First-principles data

crystal, symmetry, functional, result
Sr3MgOs2Si3, P4/nmm, DFT (PBEsol), unit cell volume 415.3 Å³; number of formula units Z 2
NaInTe2, I4/mcm, r2SCANh, volume of the conventional unit cell 507.8 Å³; number of formula units Z 4; volume per atom 31.74 Å³
antifluorite Li2Te, Fm-3m, r2SCAN+rVV10, unit cell volume 273.5 Å³; number of atoms in the cell 12
Mg2Pd8Bi, C2/m, r2SCAN meta-GGA, unit cell volume 352.2 Å³; number of atoms in the cell 22
HfMnRhCo, F-43m, revTPSS, unit cell volume 230.2 Å³; number of atoms in the cell 16; volume per atom 14.39 Å³
Rb2HgSnSe4, I-42m, r2SCAN meta-GGA, conventional cell volume (Z = 2) 500.0 Å³
cubic PbTiO3, -, r2SCAN meta-GGA, cell volume (5 atoms) 60.95 Å³; volume per atom 12.19 Å³
CsAg2F3, Immm, r2SCAN+SOC, unit cell volume (12 atoms) 228.2 Å³; volume per atom 19.01 Å³
Sn2MoO7, P21/c, r2SCAN+rVV10, unit cell volume 480.8 Å³; number of formula units Z 4; volume per atom 12.02 Å³
AgSF, P-1, r2SCAN meta-GGA, unit cell volume (Z = 2) 102.5 Å³
Ba5La19Bi3S29, P1, r2SCAN meta-GGA, unit cell volume (Z = 1) 1467 Å³
Ti2Nb3Rh3C, P63/mcm, r2SCAN meta-GGA, conventional cell volume 265.7 Å³; number of atoms in the cell 18; volume per atom 14.76 Å³
Sc2Si3O9, P-1, r2SCAN meta-GGA, volume of the unit cell (Z = 2) 321.7 Å³
KRbLiVTe4, I-4, r2SCAN+SOC, unit-cell volume (16 atoms) 607.7 Å³
BiCu4O3, P-1, r2SCAN+rVV10, volume of the unit cell (Z = 10) 1060 Å³
Pd3AuS4, Pmmm, r2SCAN meta-GGA, cell volume 156.7 Å³; number of atoms in the cell 8